Formula & Symmetry & Functional & Smallest principal value of ħω_p [eV] & Solar absorptance α_s (flat surface) [%] & Plasmonic figure of merit −ε′/ε″ at 250 nm & Reflectance at 250 nm [%] & Visible light transmission (VLT) at 10 nm film thickness [%] \\
\hline
Li2MgGa & F-43m & r²SCAN & 6.42 & 32 & 1.72 & 69 & 39 \\